formula; space group; theory; remark; result
CsLaZnTe3; Cmcm; DFT-HSE06; -; conventional cell volume (24 atoms) 962.4 Å³
NaFeO3; R-3; DFT-r2SCAN; -; "volume of the unit cell (hexagonal axes) 326.7 Å³; number of formula units Z 6"
monoclinic AgBeAlTe3; P21; DFT-HSE06; -; "cell volume 332.2 Å³; number of formula units Z 2"
tetragonal BaMgAu5Si2; P4/mmm; DFT-r2SCAN; -; "conventional cell volume 202.6 Å³; number of formula units Z 1"
tetragonal ZrS2; P42/nmc; MACE-MPA-0 (machine-learned potential); -; "volume of the unit cell (Z = 2) 126.3 Å³; volume per atom 21.05 Å³"
monoclinic Ca2Be13N10; C2; r2SCANh; -; conventional cell volume (50 atoms) 375.0 Å³
tetragonal K2La2Bi2O; I4/mmm; r2SCAN+rVV10; -; "unit-cell volume 469.6 Å³; number of formula units Z 2"
trigonal In3As2Sb; P3m1; DFT-PBE; -; "unit cell volume 192.7 Å³; number of atoms in the cell 6"
monoclinic BiFeO3; Pm; DFT-HSE06; not the ground state; volume of the conventional unit cell (5 atoms) 69.02 Å³
orthorhombic Ge3Si2; Imm2; PET-OMat-S (machine-learned potential); -; "unit cell volume 446.1 Å³; number of formula units Z 4"
tetragonal Li2NdCuOSe2; P4/nmm; r2SCAN+rVV10; -; cell volume (Z = 2) 242.1 Å³
tetragonal RaAl2F8; I-42m; DFT-r2SCAN; -; "volume of the conventional unit cell 315.9 Å³; number of atoms in the cell 22"
tetragonal Y2Ni6In; I41/amd; DFT-r2SCAN; -; "volume of the unit cell 524.5 Å³; number of formula units Z 4"
rhombohedral TaTe2; R-3m; PBE+D3(BJ); -; "unit cell volume (hexagonal axes) 232.7 Å³; number of atoms in the cell 9"
hexagonal Hf2Be2I; P-6m2; DFT-PBE; -; "volume of the unit cell 88.10 Å³; number of formula units Z 1"
trigonal LaScGeN2O2; P3m1; DFT-HSE06; -; unit cell volume (7 atoms) 110.3 Å³
tetragonal CaBeF4; I41/a; DFT-PBEsol; -; unit-cell volume (Z = 4) 258.8 Å³
ZrTiSe4; P-4m2; DFT-PBEsol; -; "unit cell volume 131.7 Å³; number of formula units Z 1"
SrMg3Cu2; P6/mmm; DFT-r2SCAN; -; unit-cell volume (6 atoms) 132.8 Å³
monoclinic Sr3Ag4In7; C2/m; DFT-r2SCAN; -; unit cell volume (Z = 2) 712.9 Å³
monoclinic Zr2Rh3Zn2; C2/m; DFT-r2SCAN; -; "unit cell volume 228.3 Å³; number of atoms in the cell 14; volume per atom 16.31 Å³"
tetragonal PtNiGe; I-4m2; PET-OMat-S (machine-learned potential); -; volume of the conventional unit cell (6 atoms) 92.65 Å³
Pt2SnS6; P-31m; r2SCAN+rVV10; -; "unit cell volume 189.5 Å³; number of atoms in the cell 9"
vacancy-ordered double perovskite Cs2TeCl6; -; DFT-r2SCAN; -; "unit cell volume 1173 Å³; number of atoms in the cell 36; volume per atom 32.57 Å³"
tetragonal CuZn15Sn16Sb32; P-4; HSEsol; -; "unit-cell volume 1966 Å³; number of atoms in the cell 64; volume per atom 30.72 Å³"
orthorhombic IrPtSi2; Pmc21; PET-OMAD-S (machine-learned potential); -; "unit cell volume (8 atoms) 115.9 Å³; volume per atom 14.48 Å³"
tetragonal PdCoIn4; P4/mmm; DFT-HSE06; -; "cell volume 123.3 Å³; number of atoms in the cell 6; volume per atom 20.55 Å³"
orthorhombic Rb2MnTe2; Ibam; DFT-PBE; -; unit cell volume (Z = 4) 804.0 Å³
cubic Ag2AuSn; F-43m; DFT-r2SCAN; -; "cell volume V 305.6 Å³; number of atoms in the cell 16; volume per atom 19.10 Å³"
tetragonal LaGeGa; I-4m2; DFT (LDA); -; "unit cell volume (Z = 4) 263.2 Å³; volume per atom 21.93 Å³"
hexagonal CoPtSi; P63/mmc; DFT-PBEsol; -; volume of the conventional unit cell (6 atoms) 73.27 Å³
trigonal IrPd; P-3m1; DFT-PBE; -; "cell volume V 89.09 Å³; number of formula units Z 3; volume per atom 14.85 Å³"